[r²SCAN+U] FeNa₄O₄ in P1̄, #2: EFG tensor eigenvalue Vzz for Fe = 2.98 ×10²¹ V/m², electric field gradient asymmetry η at the iron nucleus = 0.65
[r2SCAN] CuNi₄ in I4/m, #87: EFG tensor eigenvalue Vzz for Ni = 1.34 ×10²¹ V/m², electric field gradient asymmetry η at the nickel nucleus = 0.83, Ni NQCC (absolute value) = 5.24 MHz, highest NQR transition frequency for Ni = 2.91 MHz, EFG tensor eigenvalue Vzz for Cu = -0.28 ×10²¹ V/m², electric field gradient asymmetry η at the copper nucleus = 0.00
[r2SCAN] CoSbS in Pbca, #61: EFG tensor eigenvalue Vzz for Co = -2.74 ×10²¹ V/m², electric field gradient asymmetry η at the cobalt nucleus = 0.56, Co NQCC (absolute value) = 27.9 MHz, highest NQR transition frequency for Co = 5.77 MHz, EFG tensor eigenvalue Vzz for Sb = 37.1 ×10²¹ V/m², electric field gradient asymmetry η at the antimony nucleus = 0.16
[r²SCAN+rVV10] CdCeBr₆ in C2/m, #12: EFG tensor eigenvalue Vzz for Ce = 2.39 ×10²¹ V/m², electric field gradient asymmetry η at the cerium nucleus = 0.12, EFG tensor eigenvalue Vzz for Cd = 5.74 ×10²¹ V/m², electric field gradient asymmetry η at the cadmium nucleus = 0.04